DFT results

r2SCAN+rVV10 predicts that Ba2Be(BO3)2 [C2, No. 5] (no spin) has a density of 4.22 g/cm3 and a cohesive energy of the solid of 6.45 eV atom⁻¹.

PBE predicts that LiZn6Al [Fm-3m] has a density of 5.88 g/cm3, an energy above the lowest-energy combination of other phases of 35 meV/atom, a cohesive energy of the solid of 1.52 eV atom⁻¹ and a density of states at the Fermi energy of 0.29 per eV per atom.

r2SCAN predicts that ThCoP [I4_1md, No. 109] has a density of 9.89 g/cm3, an energy above the lowest-energy combination of other phases of 49 meV/atom, a cohesive energy of the solid of 5.80 eV atom⁻¹ and a density of states at the Fermi energy of 0.59 per eV per atom.

r2SCAN predicts that YbLuGa4 [P-3m1, No. 164] has a density of 8.94 g/cm3, an energy above the lowest-energy combination of other phases of 27 meV/atom, a cohesive energy of the solid of 3.58 eV atom⁻¹ and a density of states at the Fermi energy of 0.49 per eV per atom.